| compound | space group | method | result |
|---|---|---|---|
| orthorhombic CsHf4Nb4Si8Sb4Te4 | Cmmm, no. 65 | r2SCAN+rVV10 | unit-cell volume (Z = 2) 1118 Å³ |
| tetragonal Cs2K5O2Br3 | I4/mmm, no. 139 | r2SCAN+rVV10 | volume of the conventional unit cell 753.1 Å³; number of formula units Z 2 |
| rhombohedral CaAu4Sb2 | R-3m, no. 166 | PET-MAD-S 1.6 (machine-learned potential) | volume of the unit cell (hexagonal axes) 475.8 Å³; number of atoms in the cell 21 |
| C2Sn5Pb | Pmm2 | PET-OMat-S (machine-learned potential) | cell volume 209.1 Å³; number of formula units Z 1 |
| Co4NiGe | C2/m | r2SCAN | volume of the conventional unit cell 272.9 Å³; number of formula units Z 4; volume per atom 11.37 Å³ |
| rhombohedral BiInTe2 | R-3m, no. 166 | HSE06 | cell volume V (hexagonal axes) 404.9 Å³; number of formula units Z 3 |
| tetragonal Ta4W3 | I4/mmm, no. 139 | r2SCAN | cell volume V (14 atoms) 237.9 Å³ |
| monoclinic ordered GaP0.5As0.5 | Cm, no. 8 | r2SCAN | unit cell volume (16 atoms) 343.2 Å³ |